Simulation summary

## Hg2Be4S3Se3 (P3m1)
HISS+SOC results
unit cell volume: 227.6 Å³
number of formula units Z: 1

## Ca3In10Sb2Te (P4/mmm)
DFT (r2SCAN) results
unit cell volume (16 atoms): 452.6 Å³

## Sc2AsS (P63/mmc)
DFT (r2SCAN) results
cell volume: 155.3 Å³
number of formula units Z: 2

## Sc3PtZn2 (P-3m1)
DFT (r2SCAN) results
volume of the unit cell: 108.4 Å³
number of formula units Z: 1

## ScZr3N4 (Cmmm)
rVV10 results
volume of the unit cell (16 atoms): 194.8 Å³

## D022 TiAl3 (I4/mmm)
DFT (r2SCAN) results
unit-cell volume: 125.1 Å³
number of atoms in the cell: 8

## Sr4Au4BiSb3 (P-43m)
DFT (LDA) results
cell volume: 331.2 Å³
number of formula units Z: 1

## PdRuCl6 (C2/m)
r²SCAN+rVV10 results
conventional cell volume (Z = 2): 374.1 Å³
volume per atom: 23.38 Å³

## cotunnite-type MgH2
DFT-PBEsol results
unit cell volume (Z = 4): 97.55 Å³

## BN (P-6m2)
DFT (LDA) results
unit cell volume: 34.00 Å³
number of atoms in the cell: 4
volume per atom: 8.500 Å³

## ordered Pt2AgSe1.5S1.5 (P3m1)
DFT (r2SCAN) results
unit cell volume (12 atoms): 237.1 Å³

## Al3VO6 (P-1)
r²SCAN+U results
unit cell volume (20 atoms): 178.4 Å³

## NiMnF4 (C2/m)
r²SCAN+U results
unit cell volume: 134.4 Å³
number of atoms in the cell: 12

## NaLiHgTe2 (P-4m2)
PET-OMAD-S (machine-learned potential) results
cell volume V (5 atoms): 150.9 Å³

## LuZnAl (Imma)
r²SCAN+SOC results
cell volume V (12 atoms): 220.0 Å³
volume per atom: 18.34 Å³

## Pd7GaAs2 (I4/mmm)
DFT (r2SCAN) results
volume of the unit cell: 317.4 Å³
number of atoms in the cell: 20

## Re2Be2C3 (P6_3/mmc)
DFT (r2SCAN) results
volume of the conventional unit cell (Z = 2): 120.3 Å³

## KTl2In3Br6 (C2/m)
r²SCAN+rVV10 results
unit cell volume: 806.6 Å³
number of atoms in the cell: 24

## KCd2InSe2S2 (Fmm2)
DFT-PBEsol results
conventional cell volume (32 atoms): 907.9 Å³

## HfS2 (R-3m)
r²SCAN+D3(BJ) results
volume of the conventional unit cell (hexagonal axes, 9 atoms): 205.7 Å³

## Ag2ZnSiSe4 (Pc)
DFT-PBEsol results
unit cell volume: 375.9 Å³
number of atoms in the cell: 16
volume per atom: 23.50 Å³

## V3WTi2C6 (C2/m)
SevenNet-0 (machine-learned potential) results
unit-cell volume (Z = 2): 231.9 Å³
volume per atom: 9.663 Å³

## Mg2ZnAl3 (R-3m)
DFT (r2SCAN) results
unit cell volume (hexagonal axes, Z = 3): 321.5 Å³
volume per atom: 17.86 Å³

## Mg35Mn4GeO40 (C2/m)
r²SCAN+U results
unit cell volume: 1530 Å³
number of atoms in the cell: 160
volume per atom: 9.560 Å³

## EuMnIn4 (Pmma)
PBE+U results
volume of the unit cell: 300.4 Å³
number of atoms in the cell: 12
volume per atom: 25.03 Å³

## TiS2 (P6_3mc)
DFT (LDA) results
cell volume V (Z = 2): 106.4 Å³

## SrScAgSe3 (Cmcm)
r²SCAN+D3(BJ)-ATM results
cell volume V: 569.3 Å³
number of formula units Z: 4

## Ca2Ga2O5 (Ima2)
DFT (r2SCAN) results
cell volume (Z = 4): 434.5 Å³
volume per atom: 12.07 Å³

## Pd2PtB2 (C2)
DFT-PBEsol results
cell volume V: 238.2 Å³
number of formula units Z: 4

## ordered LiCl0.75Br0.25 (P4/mmm)
PET-MAD-S 1.6 (machine-learned potential) results
cell volume: 146.7 Å³
number of atoms in the cell: 8
volume per atom: 18.34 Å³

## NaCl-type SnTe
optB88-vdW results
unit cell volume (Z = 4): 263.8 Å³
volume per atom: 32.97 Å³

## Sc2PdRh (P4/mmm)
PET-OMAD-S (machine-learned potential) results
unit cell volume (Z = 1): 67.04 Å³